Computed values

r2SCAN+D3 gives rock-salt VN [Fm-3m] a volume of the unit cell (8 atoms) of 70.32 Å³ and a volume per atom of 8.790 Å³.

GFN1-xTB (tight binding) predicts that zinc-blende InP [F-43m] has a unit-cell volume (8 atoms) of 213.4 Å³.

BEEF-vdW gives wurtzite-stannite Li₂CdGeS₄ a unit cell volume of 351.2 Å³ and a number of atoms in the cell of 16.

r2SCAN+D3(BJ)-ATM gives As1 C2 In1 Mo4 [No. 187] a unit-cell volume (8 atoms) of 111.6 Å³ and a volume per atom of 13.95 Å³.

MS0 predicts that MoSi2-type Ti₂Zn has a unit cell volume (6 atoms) of 96.30 Å³ and a volume per atom of 16.05 Å³.

GGA-PBEsol predicts that Ba1 In3 Mg1 [No. 119] has a unit cell volume of 283.3 Å³ and a number of atoms in the cell of 10.

r2SCAN+rVV10 gives Ag3 Cl8 Mg1 [No. 12] a unit cell volume of 559.7 Å³ and a number of atoms in the cell of 24.

r2SCAN+U predicts that La7 Mo7 O30 [No. 148] has a conventional cell volume (hexagonal axes, Z = 3) of 1737 Å³.

r2SCAN+rVV10 predicts that ordered Ge₁.₅Sn₀.₅C₃ [No. 160] has a conventional cell volume (hexagonal axes, 30 atoms) of 348.9 Å³.

PET-OMat-S (machine-learned potential) gives Cu1 Ni2 Sn1 [No. 38] a unit-cell volume of 213.2 Å³ and a number of atoms in the cell of 16.

PET-OMat-S (machine-learned potential) predicts that Ge6 Ni6 Ti1 [No. 191] has a volume of the conventional unit cell (Z = 1) of 173.3 Å³.

GAM gives Sc3Au2Sn3 [P-62m] a cell volume V of 175.4 Å³ and a number of atoms in the cell of 8.

HSE06 gives Cu1 Mg1 P1 [No. 216] a unit cell volume of 198.1 Å³ and a number of atoms in the cell of 12.

r²SCAN gives Ti1 Zn2 [No. 227] a volume of the conventional unit cell (Z = 8) of 354.3 Å³.

PET-OMAD-S (machine-learned potential) predicts that C15 LaAl₂ has a unit-cell volume of 517.2 Å³, a number of formula units Z of 8 and a volume per atom of 21.55 Å³.

GGA-PBEsol predicts that Rb1 S2 Y1 [No. 194] has a unit cell volume of 211.0 Å³ and a number of atoms in the cell of 8.

PET-MAD-S 1.6+D3(BJ) (machine-learned potential) gives c-TiS₂ a unit cell volume (Z = 16) of 913.9 Å³ and a volume per atom of 19.04 Å³.

r²SCAN predicts that Be2 Cu1 Rh1 [No. 123] has a unit cell volume (4 atoms) of 40.24 Å³.

HSE06 gives Be2 Mg1 S3 [No. 119] a unit cell volume of 201.7 Å³, a number of atoms in the cell of 12 and a volume per atom of 16.81 Å³.

LDA gives AlGaN2 [P-6m2] a cell volume V of 59.20 Å³, a number of formula units Z of 1 and a volume per atom of 14.80 Å³.

r2SCAN+rVV10 predicts that Cs3 F7 Hg2 [No. 139] has a volume of the unit cell of 492.2 Å³ and a number of atoms in the cell of 24.

rVV10 predicts that C₈H₆Te₂ [No. 14] has a conventional cell volume (32 atoms) of 427.2 Å³.

GGA-PBEsol gives Ag1 S2 Y1 [No. 156] a unit cell volume of 89.19 Å³ and a number of formula units Z of 1.

HSE12s gives Ga1 Mg1 Rh1 Zn1 [No. 216] a unit cell volume (Z = 4) of 235.2 Å³.

r²SCAN gives Ba4 O10 Th3 [No. 61] a cell volume V (68 atoms) of 1291 Å³.

PET-OMAD-S (machine-learned potential) predicts that C1 Hf2 N2 Ti1 [No. 107] has a cell volume (12 atoms) of 132.6 Å³.

r²SCAN gives Al2 Hf6 Ni1 [No. 189] a volume of the unit cell of 175.2 Å³ and a number of formula units Z of 1.

GGA-PBE gives Cd1 Hg1 Te2 [No. 156] a conventional cell volume of 145.4 Å³, a number of formula units Z of 1 and a volume per atom of 36.35 Å³.

GGA-PBEsol gives Be1 Cd2 S2 Se2 Zn1 [No. 6] a volume of the conventional unit cell of 175.2 Å³ and a number of formula units Z of 1.

PET-OMat-S (machine-learned potential) predicts that Ba4 Bi5 Pb1 Sn1 [No. 6] has a unit-cell volume (11 atoms) of 435.2 Å³.

GGA-PBEsol gives Nb11Cr [Cmmm] a unit-cell volume of 407.7 Å³ and a number of atoms in the cell of 24.

GGA-PBEsol predicts that ordered Ta₀.₅Nb₀.₅ [No. 227] has a cell volume V (16 atoms) of 281.3 Å³.